Simulation summary

compound & symmetry & theory & calculated monolayer E$_{g}$,dir − E$_{g}$ [eV] & ionisation energy of a free-standing layer [eV] & vacuum level difference across the freestanding monolayer [eV] & calculated E$_{g}$(monolayer) − E$_{g}$(bulk) [eV] & net magnetic moment per unit area of a freestanding monolayer [μB per nm²] \\
\hline
Sb4 Se1 Te5 & P2/m & r²SCAN+rVV10 & 0.23 & 5.035 & 0.00 & 0.57 & 0 \\